Calculated properties

[r2SCAN] CsPb(BF₄)₃ (Cm, monoclinic): electron effective mass = 4.10 m_0
[optPBE-vdW] Ba4Ta2O9 (P63/m), at 8 GPa (remark: doubtful): electron effective mass = 2.62 m_0
[PBEsol] CdZnGeSe₄ (I-4, tetragonal), -4.5% (001) biaxial strain, out-of-plane dimension fixed: electron effective mass = 0.11 m_0
[r2SCAN] CsCdBiCl₆ (P312, trigonal): electron effective mass = 1.28 m_0
[r2SCAN+rVV10] Cs₃Bi (Fm-3m, cubic): electron effective mass = 0.18 m_0
[r2SCAN] ordered ZnS₀.₅Se₀.₅ (I-42d, tetragonal): electron effective mass = 0.16 m_0
[r2SCAN+U+rVV10] MoN2F5 (Immm): electron effective mass = 4.90 m_0
[r2SCAN+rVV10] Tl2ScNpSe4 (P2/m): electron effective mass = 1.00 m_0
[r2SCAN+U] MnRhVO₆ (P-31c, trigonal): electron effective mass = 1.60 m_0
[PBEsol] minium (Pb₃O₄), uniaxial [110] strain of -1.2%: electron effective mass = 0.35 m_0
[PBEsol] InCrO3 (R-3): electron effective mass = 0.32 m_0
[rev-vdW-DF2] CuC₂N₃ (Cmcm, orthorhombic), uniaxial [001] strain of +2%: electron effective mass = 0.38 m_0